DFT results

InAlAsBi (Pmm2, #25) / r²SCAN / cell volume V 120.6 Å³ / number of formula units Z 1 / volume per atom 30.15 Å³